Calculated properties

At the r²SCAN and r²SCAN+rVV10 level, AlSe (P-6m2) shows a largest component of the Pockels tensor of 1.18 pm/V, a maximum n³r of 19.2 pm/V and a maximum electro-optic figure of merit n³r/ε (ε along the field) of 2.17 pm/V.
According to r²SCAN and r²SCAN+rVV10, InSnF3 (No. 8) has a largest component of the Pockels tensor of 24.0 pm/V, a maximum n³r of 222 pm/V and a maximum electro-optic figure of merit n³r/ε (ε along the field) of 9.12 pm/V.
At the r2SCAN level, Ca2InGaO5 (Cmc21) shows a largest component of the Pockels tensor of 1.90 pm/V, a maximum n³r of 13.4 pm/V and a maximum electro-optic figure of merit n³r/ε (ε along the field) of 1.18 pm/V.
At the r2SCAN level, CaIn2ZrO6 (No. 146) shows a largest component of the Pockels tensor of 2.12 pm/V, a maximum n³r of 18.2 pm/V and a maximum electro-optic figure of merit n³r/ε (ε along the field) of 1.36 pm/V.
At the r2SCAN level, Sc4Zr3O12 (No. 1) shows a largest component of the Pockels tensor of 0.53 pm/V, a maximum n³r of 5.25 pm/V and a maximum electro-optic figure of merit n³r/ε (ε along the field) of 0.21 pm/V.
According to r²SCAN and r²SCAN+rVV10, Pb15TiO17 (Pmm2) has a largest component of the Pockels tensor of 1.19 pm/V, a maximum n³r of 17.4 pm/V and a maximum electro-optic figure of merit n³r/ε (ε along the field) of 1.44 pm/V.
According to r²SCAN and r²SCAN+rVV10, CdAs2 (No. 98) has a largest component of the Pockels tensor of 0.41 pm/V, a maximum n³r of 18.9 pm/V and a maximum electro-optic figure of merit n³r/ε (ε along the field) of 1.09 pm/V.
At the r2SCAN level, SrPdTeO6 (No. 149) shows a largest component of the Pockels tensor of 1.22 pm/V, a maximum n³r of 14.1 pm/V and a maximum electro-optic figure of merit n³r/ε (ε along the field) of 1.29 pm/V.